crystal, symmetry, system, functional, remark, result, experiment
Cl6 Cs4 Pb1, R-3c, -, r2SCAN+rVV10, -, highest phonon frequency 201 cm-1; mean phonon frequency 91 cm-1; Debye temperature of the mean phonon frequency 175 K; widest phonon gap 10 cm-1; zero point energy 17.0 meV/atom; isochoric specific heat at 298 K 0.283 J/(g K), -
La5 Mn3 N8, Pmmm, "double counting: following, kelvin: 600", "PBEsol+DMFT at 600 K, paramagnetic", -, paramagnet's gap by DMFT 0.0 eV; paramagnet's largest lasting local moment along one axis by DMFT 3.70 μB; largest instantaneous local moment along one axis by DMFT 3.87 μB, -
O3 Se1 Si2 (011), Ima2, -, r2SCAN meta-GGA, -, surface energy 0.98 J/m2, -
Nb2 Ti1, Cmmm, -, r2SCAN meta-GGA, -, lowest optical phonon at the zone centre (negative if imaginary) 93.77 cm⁻¹, -
Br8 Cs1 Li2 Os1, P-1, -, r2SCAN+rVV10 shifted to the HSE06 gap, -, refractive index at long wavelengths 2.40; electronic permittivity 5.75; refractive index at 589 nm 1.69; birefringence at long wavelengths 0.167; birefringence at 589 nm 0.666; onset of direct absorption at 1 per μm 1.32 eV, -
cobalt monoboride, Pnma, -, r2SCAN meta-GGA, -, mean phonon frequency 418 cm-1; Debye temperature of the mean phonon frequency 801 K; widest phonon gap 108 cm-1; zero point energy 77.7 meV/atom; isochoric specific heat at 298 K 0.507 J/(g K), "Debye temperature = 696 K (calorimetric, low-temperature specific heat)"
C1 Ge3 Si4 (11-20), P3m1, 5.5 Å film, HSE06 hybrid DFT, doubtful: it includes the strain energy of another functional's geometry, surface energy 0.72 J/m2, -
CoInSb, F-43m, -, r2SCAN meta-GGA, -, net magnetic moment 0.00 μB/atom, -
TiAl3-type NbGa3, -, +1.6% uniaxial strain along [001], PBEsol+DMFT, -, largest lasting moment of a d shell in the paramagnet 0.096 μB; largest instantaneous moment of a d shell 1.715 μB; mass enhancement of the quasiparticles 1.088, -
Mn1 Ru6 V5, Cmmm, -, r2SCAN meta-GGA, -, site moments (Mn) 3.74 μB, -
B3 F1 Mg5 O9, Pnma, "fluorine interstitial (F_i), in the growth that favours it most", r2SCAN with HSE06 band edges, -, formation energy with Fermi level in mid gap 1.87 eV, -
praseodymium disilicide, I41/amd, -, r2SCAN meta-GGA, -, plasma frequency 5.46 eV; rms Fermi velocity 7.31 ×10⁵ m/s; resistivity times mean free path 13.0 ×10⁻¹⁶ Ω m²; lowest plasma frequency 5.20 eV; highest plasma frequency 5.59 eV; resistivity times mean free path along best axis 12.5 ×10⁻¹⁶ Ω m², -
Al1 Nb2 Ru3, P4/mmm, -, r2SCAN meta-GGA, -, shear modulus 92.3 GPa; Young's modulus 246 GPa; Poisson ratio 0.33; density 9.54 g/cm³; hydrostatic bulk modulus 241 GPa; universal anisotropy index 0.12, -
CH5PO3N2, P-1, -, r2SCAN+rVV10, -, "electrons per atom (filled shells, O 2p) 5.0; band centre from the valence band top (filled shells, O 2p) -2.52 eV; electrons per atom (filled shells, N 2p) 4.1; band centre from the valence band top (filled shells, N 2p) -5.06 eV", -
Ga2 Mg1 Te4, I-4, -, GW (G0W0 from r2SCAN), -, calculated least direct gap 2.81 eV; quasiparticle weight at valence top 0.77; quasiparticle weight at conduction bottom 0.79; calculated band gap with spin-orbit coupling 2.32 eV; calculated least direct gap with spin-orbit coupling 2.52 eV, -
Mg3CdO4, P-43m, -, DFT (PBEsol), -, lowest optical phonon at the zone centre (negative if imaginary) 136.3 cm⁻¹; mean electronic relative permittivity 3.653; long-wavelength refractive index (mean over directions) 1.911; birefringence (extraordinary less ordinary index) 0.000, -
Fe3PO7, R3m, on the lattice of Ni3PO7, HSE06 hybrid DFT, -, net magnetic moment 1.36 μB/atom, -
Ba3 Sb2 Se7, C2/c, -, r2SCAN+rVV10 shifted to the HSE06 gap, -, refractive index at 589 nm (along b) 3.03; refractive index at 589 nm (at 36° from a) 3.06; refractive index at 589 nm (at 16° from c) 3.52, -
Ce1 Na2 O6 Sr3, C2/m, -, r2SCAN meta-GGA, -, hole mass (at 8° from [10−1]) 1.4 m_e; hole mass (at 8° from [101]) 3.7 m_e; hole mass (along b) 5.3 m_e, -
Al3 Ca1 La1 O7, P21, -, r2SCAN meta-GGA, -, "electrons per atom (filled shells, La 5d) 1.1; band centre from the valence band top (filled shells, La 5d) -2.12 eV; electrons per atom (filled shells, La 4f) 0.2; band centre from the valence band top (filled shells, La 4f) -1.29 eV; electrons per atom (filled shells, Al 3p) 0.7; band centre from the valence band top (filled shells, Al 3p) -2.83 eV", -
sodium tetrahydroxozincate, P21/c, -, HSE06 hybrid DFT, -, calculated band gap 5.21 eV, -
Br5 Cl1 Rb2 Sn1, I4mm, -, r2SCAN+rVV10, -, field gradient Vzz (Rb) 0.38 ×10²¹ V/m²; field gradient's asymmetry (Rb) 0.03; quadrupole coupling size (Rb) 1.22 MHz; highest NQR line (Rb) 0.609 MHz; field gradient Vzz (Sn) -0.117 ×10²¹ V/m²; field gradient's asymmetry (Sn) 0.00, -
Cu1 Hf1 Sc1 Se4, Imma, -, HSE06+SOC, -, undoped Seebeck coefficient (300 K) -153 μV/K; undoped Seebeck coefficient (600 K) -72 μV/K; undoped Seebeck coefficient (900 K) -39 μV/K, -
SrZn3Ti4O12, Im-3, -, r2SCAN meta-GGA, -, field gradient Vzz (Sr) 0.00 ×10²¹ V/m²; field gradient Vzz (Zn) 14.7 ×10²¹ V/m²; field gradient's asymmetry (Zn) 0.06; quadrupole coupling size (Zn) 43.4 MHz; highest NQR line (Zn) 13.0 MHz; field gradient Vzz (Ti) 0.012 ×10²¹ V/m², -
B1 Bi1 S4 Sr1, C2/m, hole-type charge carriers, HSE06+SOC, -, highest power factor over relaxation time (300 K) 5.4 ×10¹⁰ W/(m K² s); highest power factor over relaxation time (600 K) 13 ×10¹⁰ W/(m K² s); highest power factor over relaxation time (900 K) 20 ×10¹⁰ W/(m K² s), -
La3 Pd12 Zr1 (112), P4/mmm, -, r2SCAN meta-GGA, -, surface energy 1.47 J/m2, -
O3 Rb4 Tl1, Cc, -, r2SCAN+rVV10, -, field gradient Vzz (Tl) 28.5 ×10²¹ V/m²; field gradient's asymmetry (Tl) 0.39, -
Br5 K1 Pb1 Sn1, C2/c, -, r2SCAN+rVV10, -, field gradient Vzz (Sn) -6.91 ×10²¹ V/m²; field gradient's asymmetry (Sn) 0.69, -
Al1 Ga1 Mn1 O4, Cmcm, -, r2SCAN meta-GGA, -, mean spins with what they induce (Mn) 4.97 μB, -
Sr2Ag3GaAl4, P-4m2, -, r2SCAN meta-GGA, -, "electrons per atom (filled shells, Al 3p) 2.5; band centre from the Fermi level (filled shells, Al 3p) -2.48 eV", -
Ir1 Ni2 Sc4 (0001), R-3m, 7.2 Å film, DFT-LDA, -, work function 2.81 eV, -
Ca1 O8 P2 Zr1, Pnma, -, r2SCAN meta-GGA, -, "electrons per atom (filled shells, Zr 4d) 1.7; band centre from the valence band top (filled shells, Zr 4d) -3.88 eV; electrons per atom (filled shells, P 3p) 1.0; band centre from the valence band top (filled shells, P 3p) -4.96 eV; electrons per atom (filled shells, O 2p) 5.0; band centre from the valence band top (filled shells, O 2p) -2.66 eV", -